Simulation summary

GGA-PBEsol run on barium imide (I4mm) finished: cell volume V = 100.7 Å³, number of atoms in the cell = 6